{"compound": "AgZn5", "space_group": "P-62m", "method": "DFT-PBEsol", "DOS within ~0.2 eV of E_F [states/eV per atom]": 0.156, "G_VRH [GPa]": 52.00, "VRH Young's modulus [GPa]": 133.6, "c11 [GPa]": 164.4, "c13 [GPa]": 80.12, "c33 [GPa]": 166.7}
{"compound": "Ca12Cu6Al", "space_group": "Im-3", "method": "DFT-r2SCAN", "electron count per formula unit in the interstitial region": 0.98}
{"compound": "CaAgGaAl2", "space_group": "I4mm", "method": "DFT-HSE06", "lowest optical phonon frequency at Γ (imaginary shown as negative) [1/cm]": 110.2}
{"compound": "CuNbO3", "space_group": "C2/m", "system": "(001) biaxial strain, ε = +2.4%", "method": "DFT-PBEsol", "remark": "doubtful", "static relative permittivity": 18.3}